formula	symmetry	theory	remark	total magnetic moment [μB per formula unit]
NaY2Au4	I4/mmm	DFT-r2SCAN	-	0.00
copper chromium diselenide (CuCrSe2)	R-3m	DFT-PBE	another spin order may be lower	3.02
CrAg2SiO5	P4/nmm	DFT-r2SCAN	another spin order may be lower	2.01
CoPt2Ni8	C2/m	PBEsol+SOC	another spin order may be lower	7.33
PbMn	P2_13	rev-vdW-DF2	another spin order may be lower	3.10
KAgF5	P21	DFT-r2SCAN	-	0.00
lanthanum vanadium trioxide (LaVO3)	Imma	DFT-r2SCAN	other calculations of this phase find no net moment	2.0
Co4Ni2MoNb	Cmmm	DFT-PBEsol	-	0.42
VRb2CsTe4	P2_12_12_1	r²SCAN+rVV10	-	0.00
Sr12Ga14O33	I-4	DFT-HSE06	-	0.00
Ba2AsI	R-3m	r²SCAN+rVV10	-	0.00
Ruddlesden-Popper HfSr2O4	I4/mmm	DFT-r2SCAN	-	0.00
EuKSiS4	P2_1	DFT-r2SCAN	-	6.00
FeVO4	Cc	r²SCAN+U	-	0.00
Zn8Ag5	I-43m	DFT-PBEsol	-	0.00
TiWS3Te	P3m1	HSE06+D3(BJ)	-	0.10
TiSrTeO5	P-1	DFT-r2SCAN	-	0.00
AcKPo2	P3m1	r²SCAN+rVV10	-	0.00
Ga2ScAs2Te2	P-3m1	r²SCAN+rVV10	-	0.00
MnTe4	P4/mcc	WC	not the ground state	2.74
Ti2LaBa2O7	I4/mmm	DFT-r2SCAN	the magnetic order is undecided	0.00
Ti3Te2O12	R-3	DFT-HSE06	-	0.00
wurtzite BeTe	P63mc	DFT-r2SCAN	-	0.00
GaAg3Sc4	P4/mmm	DFT-r2SCAN	-	0.00